Calculated properties

[r2SCAN+U] Ba4NiTa10O30 (barium nickel tantalum oxide) (space group C2, monoclinic): hole effective density of states (Nv) at 300 K = 5e+19 cm⁻³, energy separation to the next valence band of the same spin = 0.09 eV, depth of the opposite-spin valence-band top below the VBM = 0.14 eV
[DFT-r2SCAN] Sr2AgF6 (strontium silver fluoride) (space group P-1, triclinic): hole effective density of states (Nv) at 300 K = 3e+20 cm⁻³, energy separation to the next valence band of the same spin = 0.41 eV, depth of the opposite-spin valence-band top below the VBM = 0.15 eV
[DFT-r2SCAN] Sm6RuO12 (samarium ruthenium oxide) (space group R-3, rhombohedral): hole effective density of states (Nv) at 300 K = 2.9e+20 cm⁻³, energy separation to the next valence band of the same spin = 0.03 eV, depth of the opposite-spin valence-band top below the VBM = 0.26 eV
[DFT-r2SCAN] Ca2Cu3O4Br2 (space group I4/mmm): hole effective density of states (Nv) at 300 K = 7e+19 cm⁻³, energy separation to the next valence band of the same spin = 0.76 eV, depth of the opposite-spin valence-band top below the VBM = 0.17 eV
[r2SCAN+U] MgV3O(PO4)3 (space group P21/m): hole effective density of states (Nv) at 300 K = 3e+20 cm⁻³, energy separation to the next valence band of the same spin = 0.19 eV, depth of the opposite-spin valence-band top below the VBM = 0.25 eV
[r2SCAN+U+rVV10] KNa2MnBr6 (potassium sodium manganese bromide) (space group P1, triclinic): hole effective density of states (Nv) at 300 K = 6.5e+20 cm⁻³, energy separation to the next valence band of the same spin = 0.21 eV, depth of the opposite-spin valence-band top below the VBM = 0.23 eV
[r2SCAN+U+rVV10] CsDyVBr6 (space group P312): hole effective density of states (Nv) at 300 K = 1.2e+21 cm⁻³, energy separation to the next valence band of the same spin = 0.00 eV, depth of the opposite-spin valence-band top below the VBM = 1.62 eV
[r2SCAN+U] Co7(TeO3)4Br6 (space group C2/c): hole effective density of states (Nv) at 300 K = 4.2e+20 cm⁻³, energy separation to the next valence band of the same spin = 0.00 eV, depth of the opposite-spin valence-band top below the VBM = 0.02 eV